Simulation summary

Calculations on triclinic Sn$_2$B$_2$O$_5$ (#1) with r2SCAN (remark: signs depend on the cell's orientation) yield a piezoelectric coefficient d$_{31}$ of -0.2 pC/N, a piezoelectric coefficient d$_{32}$ of -2.7 pC/N, a piezoelectric coefficient d$_{33}$ of 0.8 pC/N, a piezoelectric coefficient d$_{34}$ of 6.1 pC/N, a piezoelectric coefficient d$_{35}$ of -2.6 pC/N and a piezoelectric coefficient d$_{36}$ of -12.4 pC/N.
With r2SCAN+rVV10 and r2SCAN, we obtain for hexagonal MoSeS (molybdenum sulfide selenide) (#187) (remark: signs depend on the cell's orientation) a piezoelectric coefficient d$_{22}$ of 0.0 pC/N.
Calculations on tetragonal CuAuGa$_2$Te$_4$ (copper gold gallium telluride) (#82) with r2SCAN+rVV10 and r2SCAN (remark: signs depend on the cell's orientation) yield a piezoelectric coefficient d$_{14}$ of 0.7 pC/N, a piezoelectric coefficient d$_{15}$ of 2.1 pC/N, a piezoelectric coefficient d$_{31}$ of 1.1 pC/N and a piezoelectric coefficient d$_{36}$ of 3.1 pC/N.
With r2SCAN+rVV10 and r2SCAN, we obtain for BaIn2Te4 (I422) (remark: signs depend on the cell's orientation) a piezoelectric coefficient d$_{14}$ of 7.2 pC/N.
With r2SCAN, we obtain for tetragonal Ba$_2$HfTiO$_6$ (barium hafnium titanium oxide) (#99) (remark: signs depend on the cell's orientation) a piezoelectric coefficient d$_{15}$ of 7.8 pC/N, a piezoelectric coefficient d$_{31}$ of -1.7 pC/N and a piezoelectric coefficient d$_{33}$ of 9.9 pC/N.
Calculations on low-temperature Ag$_7$PS$_6$ argyrodite with r2SCAN (remark: signs depend on the cell's orientation) yield a piezoelectric coefficient d$_{14}$ of 18.7 pC/N.
Calculations on tetragonal In$_2$Se$_3$ (diindium triselenide) (#109) with r2SCAN+rVV10 and r2SCAN (remark: signs depend on the cell's orientation) yield a piezoelectric coefficient d$_{15}$ of -11.2 pC/N, a piezoelectric coefficient d$_{31}$ of -3.6 pC/N and a piezoelectric coefficient d$_{33}$ of 5.2 pC/N.
With PBEsol+U, we obtain for blossite (copper(II) pyrovanadate) (remark: signs depend on the cell's orientation) a piezoelectric coefficient d$_{15}$ of 6.4 pC/N, a piezoelectric coefficient d$_{24}$ of 2.3 pC/N, a piezoelectric coefficient d$_{31}$ of -13.6 pC/N, a piezoelectric coefficient d$_{32}$ of 13.4 pC/N and a piezoelectric coefficient d$_{33}$ of 2.8 pC/N.
With r2SCAN, we obtain for monoclinic PbGe$_4$O$_9$ (lead tetragermanate) (#5) (remark: signs depend on the cell's orientation) a piezoelectric coefficient d$_{14}$ of -5.3 pC/N, a piezoelectric coefficient d$_{16}$ of -27.7 pC/N, a piezoelectric coefficient d$_{21}$ of -2.0 pC/N, a piezoelectric coefficient d$_{22}$ of -5.7 pC/N, a piezoelectric coefficient d$_{23}$ of -0.2 pC/N and a piezoelectric coefficient d$_{25}$ of -6.8 pC/N.